DFT results

With DFT-r2SCAN, we obtain for GdKNaO5Ta [P4/nmm, tetragonal] an electrons per atom (filled shells, K 3p) of 6.0, a band centre from the valence band top (filled shells, K 3p) of -13.06 eV, an electrons per atom (filled shells, Gd 5d) of 1.1, a band centre from the valence band top (filled shells, Gd 5d) of -3.05 eV, an electrons per atom (filled shells, Gd 4f) of 7.1 and a band centre from the valence band top (filled shells, Gd 4f) of -2.73 eV.

Calculations on Ag2PdSr5 [Pbam, orthorhombic] with DFT-r2SCAN yield an electrons per atom (filled shells, Pd 4d) of 9.7, a band centre from the Fermi level (filled shells, Pd 4d) of -3.00 eV, an electrons per atom (filled shells, Ag 4d) of 9.9 and a band centre from the Fermi level (filled shells, Ag 4d) of -4.90 eV.

Calculations on CsTl2BS3 [P21/m] with r²SCAN+rVV10 yield an electrons per atom (filled shells, Cs 5p) of 5.9, a band centre from the valence band top (filled shells, Cs 5p) of -8.00 eV, an electrons per atom (filled shells, Tl 6s) of 1.8, a band centre from the valence band top (filled shells, Tl 6s) of -4.31 eV, an electrons per atom (filled shells, Tl 6p) of 1.0 and an electrons per atom (filled shells, B 2p) of 2.3.

Calculations on AcCu2Al [R-3m] with DFT-r2SCAN yield an electrons per atom (filled shells, Al 3p) of 2.6 and a band centre from the Fermi level (filled shells, Al 3p) of -2.68 eV.

Calculations on Ru3Ti4Zn [Pmmm, orthorhombic] with DFT-r2SCAN yield an electrons per atom (filled shells, Ti 3d) of 2.9, a band centre from the Fermi level (filled shells, Ti 3d) of -2.37 eV, an electrons per atom (filled shells, Ru 4d) of 7.4, a band centre from the Fermi level (filled shells, Ru 4d) of -2.98 eV, an electrons per atom (filled shells, Zn 3d) of 9.9 and a band centre from the Fermi level (filled shells, Zn 3d) of -7.46 eV.

Calculations on Ga4Pd3Y2Zn [P-4m2, tetragonal] with DFT-r2SCAN yield an electrons per atom (filled shells, Y 4d) of 1.9, a band centre from the Fermi level (filled shells, Y 4d) of -2.30 eV, an electrons per atom (filled shells, Pd 4d) of 9.3, a band centre from the Fermi level (filled shells, Pd 4d) of -3.58 eV, an electrons per atom (filled shells, Zn 3d) of 9.9 and a band centre from the Fermi level (filled shells, Zn 3d) of -7.46 eV.

With r²SCAN+rVV10, we obtain for LaRbSe4Ti [P21/m, monoclinic] an electrons per atom (filled shells, Rb 4p) of 6.0, a band centre from the valence band top (filled shells, Rb 4p) of -10.21 eV, an electrons per atom (filled shells, La 5d) of 1.8, an electrons per atom (filled shells, La 4f) of 0.2, a band centre from the valence band top (filled shells, La 4f) of -1.19 eV and an electrons per atom (filled shells, Ti 3d) of 2.7.

With DFT-r2SCAN, we obtain for Au2Cu2Mg2ScZr [P-4m2, tetragonal] an electrons per atom (filled shells, Au 5d) of 9.6 and a band centre from the Fermi level (filled shells, Au 5d) of -5.34 eV.

With DFT-r2SCAN, we obtain for O4SbTa [Pc, monoclinic] an electrons per atom (filled shells, O 2p) of 4.9 and a band centre from the valence band top (filled shells, O 2p) of -3.80 eV.

Calculations on BCa2GaPt6 [R-3m, rhombohedral] with DFT-r2SCAN yield an electrons per atom (filled shells, B 2p) of 2.7 and a band centre from the Fermi level (filled shells, B 2p) of -5.17 eV.

With DFT-r2SCAN, we obtain for Pd2SbTi [P4/mmm, tetragonal] an electrons per atom (filled shells, Sb 5p) of 3.5 and a band centre from the Fermi level (filled shells, Sb 5p) of -4.28 eV.

Calculations on Cr3V [Cmcm, orthorhombic] with DFT-r2SCAN yield an electrons per atom (filled shells, V 3d) of 3.9, a band centre from the Fermi level (filled shells, V 3d) of -1.45 eV, an electrons per atom (filled shells, Cr 3d) of 5.1 and a band centre from the Fermi level (filled shells, Cr 3d) of -1.83 eV.

Calculations on C26H20N2O8 [P-1, triclinic] with r²SCAN+rVV10 yield an electrons per atom (filled shells, N 2p) of 3.6 and a band centre from the valence band top (filled shells, N 2p) of -3.91 eV.

Calculations on Cl7SSb3 [Cm, monoclinic] with r²SCAN+rVV10 yield an electrons per atom (filled shells, Sb 5s) of 1.9, a band centre from the valence band top (filled shells, Sb 5s) of -7.26 eV, an electrons per atom (filled shells, Sb 5p) of 2.1, an electrons per atom (filled shells, S 3p) of 4.5, a band centre from the valence band top (filled shells, S 3p) of -2.07 eV and an electrons per atom (filled shells, Cl 3p) of 5.4.

With r²SCAN+U+rVV10, we obtain for Br8K3NiRb3 [R-3m, rhombohedral] an electrons per atom (filled shells, Br 4p) of 5.7 and a band centre from the valence band top (filled shells, Br 4p) of -0.87 eV.

With DFT-r2SCAN, we obtain for Ga2Pd6Sb [P-62m, hexagonal] an electrons per atom (filled shells, Sb 5s) of 1.5, a band centre from the Fermi level (filled shells, Sb 5s) of -10.29 eV, an electrons per atom (filled shells, Sb 5p) of 3.2 and a band centre from the Fermi level (filled shells, Sb 5p) of -4.52 eV.

Calculations on Cu3RhSr4 [Pmm2, orthorhombic] with DFT-r2SCAN yield an electrons per atom (filled shells, Rh 4d) of 9.0, a band centre from the Fermi level (filled shells, Rh 4d) of -1.62 eV, an electrons per atom (filled shells, Cu 3d) of 9.9 and a band centre from the Fermi level (filled shells, Cu 3d) of -2.92 eV.

With DFT-r2SCAN, we obtain for FeMn3S4 [P-43m, cubic] an electrons per atom (filled shells, Mn 3d) of 5.4, a band centre from the valence band top (filled shells, Mn 3d) of -3.21 eV, an electrons per atom (filled shells, Fe 3d) of 6.5, a band centre from the valence band top (filled shells, Fe 3d) of -3.32 eV, an electrons per atom (filled shells, S 3p) of 4.9 and a band centre from the valence band top (filled shells, S 3p) of -3.90 eV.

With DFT-r2SCAN, we obtain for La3Ni2Si2 [Immm, orthorhombic] an electrons per atom (filled shells, La 5d) of 2.2, a band centre from the Fermi level (filled shells, La 5d) of -2.05 eV, an electrons per atom (filled shells, La 4f) of 0.2, a band centre from the Fermi level (filled shells, La 4f) of -1.43 eV, an electrons per atom (filled shells, Ni 3d) of 8.9 and a band centre from the Fermi level (filled shells, Ni 3d) of -1.93 eV.

With DFT-r2SCAN, we obtain for Fe2IrNi [Pmmm, orthorhombic] an electrons per atom (filled shells, Fe 3d) of 6.5, a band centre from the Fermi level (filled shells, Fe 3d) of -3.67 eV, an electrons per atom (filled shells, Ni 3d) of 8.8, a band centre from the Fermi level (filled shells, Ni 3d) of -2.54 eV, an electrons per atom (filled shells, Ir 5d) of 8.1 and a band centre from the Fermi level (filled shells, Ir 5d) of -3.50 eV.

Calculations on Sc4Pt7Ga6 [Im-3m] with DFT-r2SCAN yield an electrons per atom (filled shells, Sc 3d) of 1.8, a band centre from the Fermi level (filled shells, Sc 3d) of -2.60 eV, an electrons per atom (filled shells, Pt 5d) of 8.9, a band centre from the Fermi level (filled shells, Pt 5d) of -3.82 eV, an electrons per atom (filled shells, Ga 4s) of 1.2 and a band centre from the Fermi level (filled shells, Ga 4s) of -7.06 eV.

With r²SCAN+rVV10, we obtain for Tl2USnSe4 [P2/m] an electrons per atom (filled shells, Sn 5s) of 1.9, a band centre from the valence band top (filled shells, Sn 5s) of -5.56 eV, an electrons per atom (filled shells, Sn 5p) of 1.7, an electrons per atom (filled shells, Se 4p) of 4.4 and a band centre from the valence band top (filled shells, Se 4p) of -2.79 eV.

With r²SCAN+U, we obtain for Rb2NpF8 [I4/mmm] an electrons per atom (filled shells, Rb 4p) of 6.0, a band centre from the valence band top (filled shells, Rb 4p) of -7.18 eV, an electrons per atom (filled shells, Np 6d) of 1.3, a band centre from the valence band top (filled shells, Np 6d) of -3.64 eV, an electrons per atom (filled shells, Np 5f) of 3.2 and a band centre from the valence band top (filled shells, Np 5f) of -2.11 eV.

Calculations on Sc2Pt4InGe [Amm2] with DFT-r2SCAN yield an electrons per atom (filled shells, Sc 3d) of 1.8, a band centre from the Fermi level (filled shells, Sc 3d) of -2.71 eV, an electrons per atom (filled shells, Pt 5d) of 9.0, a band centre from the Fermi level (filled shells, Pt 5d) of -3.51 eV, an electrons per atom (filled shells, In 5s) of 1.2 and a band centre from the Fermi level (filled shells, In 5s) of -6.36 eV.